First-principles data

r²SCANh predicts that Zn17RhW18N36 (space group C2/m) has a unit cell volume (Z = 2) of 1411 Å³.
r²SCAN gives Zr4PbC3 (space group P63/mmc) a unit cell volume (Z = 2) of 253.4 Å³.